Task: estimate the LDA result for CuMg2 in Pnma, No. 62.
Answer: conventional cell volume (12 atoms) 219.7 Å³

Q: What does r²SCAN give for C3N3Nb5Ti in P3m1, No. 156?
A: The conventional cell volume is 132.7 Å³, the number of formula units Z is 1 and the volume per atom is 11.06 Å³.

Task: estimate the MACE-MPA-0 (machine-learned potential) result for Sn2LaNbO6 in P4/mmm.
Answer: conventional cell volume (10 atoms) 163.9 Å³ and volume per atom 16.39 Å³

Task: estimate the r²SCAN result for SrLi2Pd in Cmcm.
Answer: conventional cell volume (Z = 4) 377.4 Å³ and volume per atom 23.59 Å³

Q: What does r2SCAN+rVV10 give for Ba2Ce3Se8 in C2/m?
A: The conventional cell volume (26 atoms) is 904.0 Å³.

Task: estimate the BEEF-vdW result for CaGa2Sr3 in P4/mmm, No. 123.
Answer: conventional cell volume 217.8 Å³ and number of formula units Z 1

Q: What does LDA give for Cd3MgS3Se in R3m, No. 160?
A: The conventional cell volume (hexagonal axes) is 580.8 Å³ and the number of atoms in the cell is 24.

Task: estimate the HISS result for L12 Co3Cr (remark: doubtful: the cell isn't fully relaxed).
Answer: conventional cell volume 51.06 Å³ and number of atoms in the cell 4